At the r2SCAN meta-GGA level, tetragonal Sc2LaO4I (space group No. 123) shows a unit cell volume (Z = 1) of 137.9 Å³.